compound & symmetry & functional & remark & result \\
\hline
Rh2Al8Si & C2/m & r²SCAN & - & energy above hull 72 meV/atom; cohesive energy 4.47 eV/atom; states at Fermi level 0.22 per eV per atom; unenhanced Sommerfeld coefficient 5.6 mJ/(mol K²); density 4.46 g/cm³ \\
amorphous Fe-B-Al alloy (25 at.% B and 20 at.% Al, balance Fe) & - & r²SCAN & a learned potential made the glass & vibrational entropy at 300 K 2.69 k_B per atom; zero-point energy 55.2 meV/atom \\
RuAuAl2 & P4/mmm & r²SCAN & - & energy above hull 14 meV/atom; cohesive energy 4.84 eV/atom; states at Fermi level 0.26 per eV per atom; unenhanced Sommerfeld coefficient 2.48 mJ/(mol K²); density 10.16 g/cm³; formation energy with spin-orbit coupling -0.629 eV/atom \\
FeCoSn2 & P4/mmm & PBEsol+DMFT & - & electronic heat capacity coefficient γ 35.328 mJ/(mol K²) \\
IrRhNb₁₄ & No. 65 & r²SCAN & - & energy above hull 28 meV/atom; cohesive energy 6.60 eV/atom; states at Fermi level 0.85 per eV per atom; unenhanced Sommerfeld coefficient 31.8 mJ/(mol K²); density 9.51 g/cm³; formation energy with spin-orbit coupling -0.184 eV/atom \\
Cr₂LaB₆ & No. 71 & r²SCAN & - & energy above hull 28 meV/atom; cohesive energy 5.85 eV/atom; states at Fermi level 0.32 per eV per atom; unenhanced Sommerfeld coefficient 6.84 mJ/(mol K²); density 5.85 g/cm³ \\
FeMg₂F₆ & No. 136 & r²SCAN+U & - & isochoric heat capacity (50 K) 21.6 J/(mol K); isochoric heat capacity (100 K) 75.6 J/(mol K); isochoric heat capacity (200 K) 152.1 J/(mol K); isochoric heat capacity (298 K) 185.4 J/(mol K); isochoric heat capacity (600 K) 213.3 J/(mol K); isochoric heat capacity (1000 K) 220.5 J/(mol K) \\
Ba2SbSe3 & Immm & r²SCAN+rVV10 & - & energy above hull 99 meV/atom; cohesive energy 4.16 eV/atom; states at Fermi level 0.17 per eV per atom; unenhanced Sommerfeld coefficient 2.34 mJ/(mol K²); density 5.39 g/cm³; formation energy with spin-orbit coupling -1.597 eV/atom \\
IrOsTi₃ & No. 99 & r²SCAN, harmonic, at constant volume & - & harmonic heat capacity at 298 K by r2SCAN 113.5 J/(mol K) \\
Pt₅FeMg₂ & No. 55 & r²SCAN & - & energy above hull 2 meV/atom; cohesive energy 5.19 eV/atom; states at Fermi level 0.50 per eV per atom; unenhanced Sommerfeld coefficient 9.36 mJ/(mol K²); density 14.99 g/cm³; formation energy with spin-orbit coupling -0.593 eV/atom \\
Cu₃K₄F₁₀ & No. 139 & r²SCAN & - & energy above hull 19 meV/atom; cohesive energy 3.85 eV/atom; states at Fermi level 0.14 per eV per atom; unenhanced Sommerfeld coefficient 5.6 mJ/(mol K²); density 3.80 g/cm³ \\
In₆Pt₃Sr & No. 11 & r²SCAN & - & energy above hull 63 meV/atom; cohesive energy 3.94 eV/atom; states at Fermi level 0.42 per eV per atom; unenhanced Sommerfeld coefficient 10.0 mJ/(mol K²); density 9.67 g/cm³; formation energy with spin-orbit coupling -0.604 eV/atom \\